Calculated properties

ordered La2Sn0.5Si0.5 (No. 11)
functional: r²SCAN
resistivity times mean free path along worst axis: 34.2 ×10⁻¹⁶ Ω m²